Computed values

Compound & Symmetry & System & Theory & Remark & Result \\
\hline
LaCuSe2 & P21/c & - & r²SCAN shifted to the HSE06 gap & - & computed absorption onset relative to the band gap 0.07 eV; direct absorption edge (α = 10 μm⁻¹) 2.48 eV; direct optical absorption coefficient α at λ = 589 nm 3.3 per μm; ideal solar cell efficiency η (thickness L = 0.5 μm, direct absorption) 25.6 % \\
Rb₂BeCl₄ & P2₁/m & - & r²SCAN+rVV10 & - & conduction-band effective mass at 8° from [101̄] 0.42 mₑ; electron effective mass perpendicular to that direction 0.44 mₑ \\
Mg₈ZnGa₂ & C2/m & - & r2SCAN meta-GGA & - & bulk modulus 46 GPa \\
LiTbGe & P-62m & electrons & r²SCAN + spin-orbit coupling & The undoped crystal's own electrons and holes change the coefficient by 10 μV/K or more up to 10¹⁹ per cm³ at 300 K, up to 10²⁰ at 600 K and up to 10²⁰ at 900 K, and the second set's often at heavier doping and lower temperature too. Those values hang on the overlap, and on giving electrons and holes the same relaxation time. r2SCAN can close a real gap. In the DFT code and without spin-orbit coupling, HSE06 gives these bands no gap & thermopower S with 1e+18 carriers/cm³ at 600 K -38 μV/K; thermopower S with 1e+19 carriers/cm³ at 600 K -42 μV/K; thermopower S with 1e+20 carriers/cm³ at 600 K -65 μV/K; thermopower S with 1e+21 carriers/cm³ at 600 K -24 μV/K \\
Na₂ZnSnS₄ & I4̄2m & - & vdW-DF3-opt2 & - & conduction-band effective mass 0.23 mₑ \\
ScNi₂Ge₂ & P4/nmm & - & r2SCAN meta-GGA & - & EFG V_zz (Sc) 1.49 ×10²¹ V/m²; EFG asymmetry (Sc) 0.00; unsigned quadrupole coupling constant (QCC) of Sc 7.93 MHz; highest Sc NQR frequency 1.70 MHz \\
Ta₄Ir₅Sb₅ & I4̄ & - & r2SCAN meta-GGA & - & frequency of the most intense IR-active phonon 188 cm^-1; integrated IR intensity (strongest peak) 1468 km/mol; total integrated IR intensity 3865 km/mol; maximum polar LO phonon wavenumber 232 cm^-1 \\
Cs₂ReI₂Cl₄ & I4/mmm & - & r²SCAN+rVV10 shifted to the HSE06 gap & - & long-wavelength refractive index 1.99; high-frequency relative permittivity 3.95; 589 nm refractive index 2.09; long-wavelength birefringence 0.182; double refraction for 589 nm light 0.251; V_d 9.2 \\
La₃Cu₃Sb₄ & I4̄3d & - & r2SCAN meta-GGA & signs depend on the cell's orientation & e14 coefficient -0.41 C/m2 \\
R-3m Ti8C5(0001) on P6322 SrTa4O11(11-20) & - & - & r²SCAN+rVV10 with HSE06 band edges & this method failed a lab check: a barrier's change between two metals on one substrate & n-type Schottky barrier 0.49 eV; p-type Schottky barrier 4.42 eV \\
(145̄0)-oriented Y₃IrPd₃ surface & R3̄ & - & r2SCAN meta-GGA & - & work function 3.62 eV \\
Bi₂ZnPdO₆ & R3 & - & r2SCAN meta-GGA & - & EFG V_zz (Zn) 2.31 ×10²¹ V/m²; EFG asymmetry (Zn) 0.00; unsigned quadrupole coupling constant (QCC) of Zn 6.82 MHz; highest Zn NQR frequency 2.05 MHz \\
SrGe₂P₂ & P4₂mc & substitutional C on the P site (C_P) & HSE06 hybrid DFT & - & E(0/-1) - E_VBM 0.08 eV; E_CBM - E(0/-1) 1.04 eV \\
Hf₃Ni₄Sb₄ & I4̄2m & - & r²SCAN + spin-orbit coupling & The undoped crystal's own electrons and holes change the coefficient by 10 μV/K or more up to 10¹⁸ per cm³ at 600 K and up to 10¹⁹ at 900 K, and the second set's often at heavier doping and lower temperature too. Those values, of which some even have their sign reversed, hang on the gap, and on giving electrons and holes the same relaxation time. HSE06 gives these bands a gap of 0.84 eV & undoped a-axis Seebeck coefficient at 600 K 113 μV/K; undoped a-axis Seebeck coefficient at 900 K -14 μV/K; thermoelectric power of the undoped crystal parallel to the c axis at 600 K -357 μV/K; thermoelectric power of the undoped crystal parallel to the c axis at 900 K -267 μV/K \\
MnTiSe₃ & C2/m & - & HSE06 hybrid DFT & - & computed minimum direct energy gap 0.58 eV \\
SbVS₄ & P2/m & free-standing 2D crystal, 1 monolayer & r²SCAN+D3(BJ) & - & cleavage energy E_cl 0.33 J/m2 \\
Be in place of Ga at the interface of Pd(001) on GaN(0001) & - & 1.42×10¹⁴ per cm² & r2SCAN meta-GGA & a lone dopant may differ; an idealized interface; this method failed its lab check on Si and Ge & substitutional impurity energy on the gallium site in the bulk region of GaN, referenced to the principal interface site 0.84 eV; impurity energy on the gallium sublattice in the fifth atomic plane of GaN, referenced to the principal interfacial site 0.41 eV; energy relative to the main interface site (Ga site, third atomic layer of GaN) 0.22 eV; ΔE vs. main interface site (Ga site, GaN atomic layer 1) 0.00 eV \\
BaPdTeO₆ & P312 & - & r2SCAN meta-GGA & - & effective hole mass parallel to the ab plane 4.2 mₑ; hole mass parallel to the c-axis 5.1 mₑ \\
CsAcTeSe & R3m & - & DFT (PBEsol) & - & ε(0) 12.1 \\
Heusler ScAu₂In & - & - & r2SCAN meta-GGA & - & r²SCAN adhesion energy per unit area on copper (111) 2.40 J/m2 \\
Y₄RuTe₃ & Cmmm & - & r²SCAN+rVV10 & - & unscreened Drude plasma frequency ħω_p 2.88 eV; lowest bare plasma energy over all polarisations 2.15 eV; first (lowest) plasmon energy 1.14 eV; width of the transparent region above the plasmon frequency 0.00 eV; solar-weighted absorptance of an optically thick sample 63 %; visible transmittance T_vis at a film thickness of 10 nm 34 % \\
MgB2O4 & C2/c & - & HSE06 hybrid DFT & - & computed band gap 8.75 eV \\
In₃Al₂N₂As₃ & R3m & - & DFT (PBEsol) & - & lowest zone-centre optic mode frequency (negative when imaginary) 30.02 cm^-1 \\
BeCN₂ & I4̄2d & hole-type charge carriers & HSE06 + spin-orbit coupling & - & max. power factor/τ (T = 300 K) 21 ×10¹⁰ W/(m K² s); max. power factor/τ (T = 600 K) 46 ×10¹⁰ W/(m K² s); max. power factor/τ (T = 900 K) 64 ×10¹⁰ W/(m K² s) \\